First-principles data

HfFe4Si2 in P42/mnm; GGA-PBE; elastic shear modulus: 97 GPa; tensile modulus: 246 GPa